Computed values

Sc2NbRu5Si2 [P4/mbm] by r2SCAN meta-GGA -> maximum ρλ over the transport axes 39.9 ×10⁻¹⁶ Ω m²
GeP2 [Pa-3], at 16 GPa by DFT-LDA -> mean density of states in a window of roughly ±0.4 eV centred on EF 0.196 states/eV per atom
Sn2RhMg2 [C2/m, monoclinic] by r2SCAN meta-GGA -> 44 component of the elastic stiffness tensor in Voigt notation 12.5 GPa, 55 component of the elastic stiffness tensor in Voigt notation 31.3 GPa, 66 component of the elastic stiffness tensor in Voigt notation 22.7 GPa, 15 component of the elastic stiffness tensor in Voigt notation -0.3 GPa, 25 component of the elastic stiffness tensor in Voigt notation 6.2 GPa, 35 component of the elastic stiffness tensor in Voigt notation -6.7 GPa
Al7Zn3Re20 [P4/mmm, tetragonal] by r2SCAN meta-GGA -> mass density 16.02 g cm⁻³, decomposition energy ΔEd (compound minus competing phases) 43 meV per atom, E_coh 6.09 eV atom⁻¹, DOS at EF 0.46 per eV per atom
ZnCdMgTe2Se [C2, monoclinic] by PBEsol+D3(BJ) -> reciprocal of the direction-averaged inverse hole effective mass 0.297 m₀, formation energy referenced to the Imm2 phases of MgCdZnSe3 and MgCdZnTe3 13.25 meV per atom
Rh3Co3Ta2 [Im-3m, cubic], (100) slab by r2SCAN meta-GGA -> γ_surf 2.70 J/m2
Ga4LaNaS8 [Fddd, orthorhombic] by r2SCAN meta-GGA -> 44 component of the elastic stiffness tensor in Voigt notation 17.5 GPa, 55 component of the elastic stiffness tensor in Voigt notation 22.0 GPa, 66 component of the elastic stiffness tensor in Voigt notation 30.6 GPa
HoAu4 [I4/m] by r2SCAN meta-GGA -> Au–Au nearest-neighbor distance 2.97 Å, Ho–Au nearest-neighbor distance 2.98 Å
CdAg2SiSe4 [I-4, tetragonal] by r²SCAN+rVV10 -> heat of formation -0.42 eV atom⁻¹
TlMnAuCl6 [C2] by r²SCAN+U+rVV10 -> largest local spin moment inside an integration sphere 4.38 Bohr magnetons
PdNi2V2 [P4/mbm, tetragonal] by r2SCAN meta-GGA -> total magnetic moment per atom 0.00 μB per atom
K3O4F [I4/mmm, tetragonal] by AM05 -> cell volume per atom 17.9 Å^3/atom
NaCl-type holmium phosphide by r2SCAN meta-GGA -> heat of formation -1.88 eV atom⁻¹
CsScBr4 [C2/c] by r²SCAN+rVV10 -> effective mass mn* for electrons 7° away from the c axis 4.0 m₀, electron effective mass m* along a direction tilted 7° from the reciprocal axis a* 13 m₀, effective electron mass in the b direction 26 m₀
AuCaAs [P6_3/mmc, hexagonal], CB electrons by r²SCAN + spin-orbit coupling (remark: The undoped crystal's own electrons and holes change the coefficient by 10 μV/K or more up to 10²⁰ per cm³ at 300 K, up to 10²⁰ at 600 K and up to 10²⁰ at 900 K, and the second set's often at heavier doping and lower temperature too. Those values, of which some even have their sign reversed, hang on the overlap, and on giving electrons and holes the same relaxation time. r2SCAN can close a real gap) -> S at carrier concentration 1e+18 cm⁻³ and T = 600 K 17 μV/K, S at carrier concentration 1e+19 cm⁻³ and T = 600 K 14 μV/K, S at carrier concentration 1e+20 cm⁻³ and T = 600 K -23 μV/K, S at carrier concentration 1e+21 cm⁻³ and T = 600 K -56 μV/K
MoCs2OF5 [I4mm, tetragonal] by DFT (PBEsol) -> lowest zone-center optical phonon frequency (negative if imaginary) 40.32 cm⁻¹
Ga2Ir2Co2FeTi [P-4m2, tetragonal] by r2SCAN meta-GGA -> normalized volume derivative of the magnetic moment, (V/M)(dM/dV) 0.63, bulk modulus 212 GPa
LaAs2 (lanthanum diarsenide) [P2_1/c, monoclinic] by DFT (PBEsol) -> shear modulus 40 GPa, elastic modulus 100 GPa
AlBa3Sb2O9 [P-3m1, trigonal] by r2SCAN meta-GGA -> position of the reflectivity dip 480 nm, reflectance at the dip 8 %
Ti3Au2Al [P4/mmm] by r2SCAN meta-GGA -> interband imaginary permittivity ε″ at 3 eV 12, interband imaginary permittivity ε″ at 5 eV 9.3
MnPt3Pd [Imm2] by PBEsol+DMFT (remark: not the ground state) -> largest long-lived d-shell local moment in the paramagnetic state 3.829 Bohr magnetons, largest equal-time local magnetic moment of any d shell 3.950 Bohr magnetons
CdTbCsSe3 [Cmcm, orthorhombic] by r²SCAN+rVV10 shifted to the HSE06 gap -> refractive index for 589 nm light polarised parallel to the a-axis 2.50, nb(589 nm) 2.36, refractive index nc at 589 nm 2.52
CaTiF6 (calcium hexafluorotitanate) [Fm-3m, cubic] by HSEsol -> lowest zone-center optical phonon frequency (negative if imaginary) 24.50 cm⁻¹
NpMgAg2S4 [P2/m, monoclinic] by r2SCAN meta-GGA -> cell volume per atom 20.3 Å^3/atom